C8H4N4O2Pb (space group C222_1, orthorhombic) by r2SCAN+rVV10 → VB1–VB2 splitting 0.00 eV
SrTiGe2O7 (space group C2, monoclinic) by DFT (r2SCAN) → VB1–VB2 splitting 0.14 eV